Simulation summary

Crystal & Space group & Functional & Result \\
\hline
KCo$_{4}$Se$_{4}$ & I4/mmm & r²SCAN & site magnetic moment (max.) 2.12 μ_B; μ_0M_s 0.00 T; absolute spin polarisation at the Fermi level 0.0 %; ferromagnetic stabilization energy relative to the lowest competing magnetic order -6 meV per magnetic atom \\
K2MnCl2F4 & I4/mmm & r²SCAN & site magnetic moment (max.) 2.48 μ_B; μ_0M_s 0.18 T; ferromagnetic stabilization energy relative to the lowest competing magnetic order 0.0 meV per magnetic atom \\
VTcCl$_{6}$ & C2 & HSE06+D3 & site magnetic moment (max.) 2.08 μ_B; μ_0M_s 0.00 T \\
Tl$_{3}$CoCl$_{5}$ & P222$_{1}$ & r2SCAN+U & site magnetic moment (max.) 2.58 μ_B; μ_0M_s 0.00 T; ferromagnetic stabilization energy relative to the lowest competing magnetic order -12 meV per magnetic atom \\